Simulation summary

## CdZnP4 (Pna21, no. 33)
HSEsol results
total magnetic moment: 0.00 μB/formula unit

## Ti3RuC (P4/mmm)
r²SCAN results
total magnetic moment: 0.00 μB/formula unit

## Hf5Bi2H4 (I4/mmm, no. 139)
r²SCAN results
total magnetic moment: 0.00 μB/formula unit

## 1T-VSe2 (P-3m1, no. 164)
HSEsol results
remark: in its own antiferromagnetic order
total magnetic moment: 0.00 μB/formula unit

## WTe2 (P-6m2)
r²SCAN+D4 results
total magnetic moment: 0.00 μB/formula unit

## BaMnGe3O9 (P-6c2)
PBE+U results
total magnetic moment: 0.00 μB/formula unit

## Ba2ClF3 (P4/nmm, no. 129)
GGA-PBEsol results
total magnetic moment: 0.00 μB/formula unit

## NbIrGe (Pnma, no. 62)
r²SCAN results
total magnetic moment: 0.00 μB/formula unit

## LiInMn4Rh6 (I4/mmm, no. 139)
optB88-vdW results
remark: another spin order may be lower
total magnetic moment: 15.40 μB/formula unit

## La2YFeBi (P4/mmm)
r²SCAN+rVV10 results
total magnetic moment: 0.00 μB/formula unit

## Ni5Pt6Sb (Immm, no. 71)
r²SCAN results
total magnetic moment: 5.61 μB/formula unit

## Bi4TiS8 (F-43m)
r²SCAN results
total magnetic moment: 0.00 μB/formula unit

## K2AmCl8 (C2/m, no. 12)
r²SCAN+rVV10 results
total magnetic moment: 5.00 μB/formula unit

## DyVO4 (I41/amd, no. 141)
HISS results
remark: other calculations of this phase find no net moment
total magnetic moment: 5.00 μB/formula unit

## Mg5ZnN4 (Pmmn, no. 59)
r²SCAN results
total magnetic moment: 0.00 μB/formula unit

## CaMg3Zn2Bi4 (C2/m, no. 12)
r²SCAN+rVV10 results
total magnetic moment: 0.00 μB/formula unit